Calculated properties

Crystal & Space group & Theory & ΔH$_{f}$ [eV per atom] \\
\hline
IrHg$_{2}$K$_{2}$O$_{6}$ & C2/m & DFT (r2SCAN) & -0.9 \\
ordered Cs$_{1.5}$Li$_{0.5}$CeTe$_{3}$ & C2/m & r²SCAN+rVV10 & -1.4 \\
L21 AlNi$_{2}$Sc & - & DFT (PBEsol) & -0.6 \\
Pd3Bi2Se2 & I213 & DFT (r2SCAN) & -0.4 \\